Simulation summary

rhombohedral YMg3Ni8 (R3m) was studied in r²SCAN, where its shear elastic modulus equals 62.5 GPa, its tensile modulus equals 162 GPa, its Poisson's ratio equals 0.30, its mass per unit volume equals 6.52 g cm⁻³, its incompressibility K equals 135 GPa and its elastic anisotropy (universal index) equals 0.16.

Within r²SCAN, rhombohedral Sc4AgZn3 (R-3m) is found to have a shear elastic modulus of 44.8 GPa, a tensile modulus of 114 GPa, a Poisson's ratio of 0.27, a mass per unit volume of 5.33 g cm⁻³, an incompressibility K of 83.7 GPa and an elastic anisotropy (universal index) of 1.2.

tetragonal Sc4Ru3Au (P4/mmm) was studied in r²SCAN, where its shear elastic modulus equals 59.4 GPa, its tensile modulus equals 157 GPa, its Poisson's ratio equals 0.32, its mass per unit volume equals 8.35 g cm⁻³, its incompressibility K equals 144 GPa and its elastic anisotropy (universal index) equals 0.02.

hexagonal SrCuOSe (P6_3mc) was studied in r²SCAN, where its shear elastic modulus equals 23.8 GPa, its tensile modulus equals 63.3 GPa, its Poisson's ratio equals 0.33, its mass per unit volume equals 5.17 g cm⁻³, its incompressibility K equals 61.6 GPa and its elastic anisotropy (universal index) equals 0.09.

Within r²SCAN, orthorhombic Hf2TaVGe2 (Immm) is found to have a shear elastic modulus of 84.7 GPa, a tensile modulus of 217 GPa, a Poisson's ratio of 0.28, a mass per unit volume of 11.8 g cm⁻³, an incompressibility K of 165 GPa and an elastic anisotropy (universal index) of 1.9.

Within r²SCAN, rhombohedral RuPt2Au (R-3m) is found to have a shear elastic modulus of 70.6 GPa, a tensile modulus of 193 GPa, a Poisson's ratio of 0.37, a mass per unit volume of 18.6 g cm⁻³, an incompressibility K of 238 GPa and an elastic anisotropy (universal index) of 0.74.

Within r²SCAN, rhombohedral Y2PtAl3 (R-3m) is found to have a shear elastic modulus of 62.7 GPa, a tensile modulus of 157 GPa, a Poisson's ratio of 0.25, a mass per unit volume of 6.51 g cm⁻³, an incompressibility K of 105 GPa and an elastic anisotropy (universal index) of 0.01.

cubic Rh4AgP12 (Im-3) was studied in r2SCAN+rVV10, where its shear elastic modulus equals 97 GPa and its tensile modulus equals 245 GPa.

orthorhombic Sr2IrAuAl4 (Amm2) was studied in r²SCAN, where its shear elastic modulus equals 37.2 GPa, its tensile modulus equals 92.7 GPa, its Poisson's ratio equals 0.24, its mass per unit volume equals 6.16 g cm⁻³, its incompressibility K equals 58.0 GPa and its elastic anisotropy (universal index) equals 0.82.

tetragonal Ba2ZrVO6 (I4/mmm) was studied in r2SCAN+U, where its shear elastic modulus equals 103 GPa, its tensile modulus equals 256 GPa, its Poisson's ratio equals 0.24, its mass per unit volume equals 6.29 g cm⁻³, its incompressibility K equals 165 GPa and its elastic anisotropy (universal index) equals 0.03.

orthorhombic PbIn2S4 (Pnma) was studied in r²SCAN, where its shear elastic modulus equals 28.3 GPa, its tensile modulus equals 74.0 GPa, its Poisson's ratio equals 0.31, its mass per unit volume equals 5.93 g cm⁻³, its incompressibility K equals 60.1 GPa and its elastic anisotropy (universal index) equals 0.40. Measurements on PbIn2S4 (monoclinic) find a density of 5.5 g/cm³.

Within r²SCAN, tetragonal MgRh4CuGa2 (P4/mmm) is found to have a shear elastic modulus of 90.4 GPa, a tensile modulus of 235 GPa, a Poisson's ratio of 0.30, a mass per unit volume of 9.85 g cm⁻³, an incompressibility K of 193 GPa and an elastic anisotropy (universal index) of 0.29.

Within r2SCAN+rVV10, monoclinic SrAg2SnSe2S2 (C2) is found to have a shear elastic modulus of 15.0 GPa, a tensile modulus of 40.4 GPa, a Poisson's ratio of 0.35, a mass per unit volume of 5.36 g cm⁻³, an incompressibility K of 41.0 GPa and an elastic anisotropy (universal index) of 0.59.

Within r²SCAN, rhombohedral ZnIn3AsSe4 (R3m) is found to have a shear elastic modulus of 17 GPa and a tensile modulus of 42 GPa.

Within r²SCAN, monoclinic calcium silicon nitride (P2_1/c) is found to have a shear elastic modulus of 39.3 GPa, a tensile modulus of 106 GPa, a Poisson's ratio of 0.35, a mass per unit volume of 3.18 g cm⁻³, an incompressibility K of 119 GPa and an elastic anisotropy (universal index) of 1.9.

Within r2SCAN+U, FeAlRh2O6 (Pmma) is found to have a shear elastic modulus of 105 GPa and a tensile modulus of 273 GPa.